Computed values

Task: estimate the AM05 result for monoclinic CuRuCaSi2 (#5) (remark: doubtful: it includes the strain energy of another functional's geometry).
Answer: energy relative to the I-4m2 order -29.73 meV/atom